DFT results

## dicobalt nitride (Co₂N) (Pnnm)
DFT (LDA) results
unit cell volume (6 atoms): 51.72 Å³

## Zr₅Zn₃ (I4/mcm)
DFT (r2SCAN) results
unit cell volume (Z = 4): 635.2 Å³

## Zr₃BC₃ (P4/mmm)
BLYP results
unit cell volume: 90.19 Å³
number of atoms in the cell: 7

## Y₂ThRu₂ (C2/c)
DFT (r2SCAN) results
unit cell volume: 473.0 Å³
number of formula units Z: 4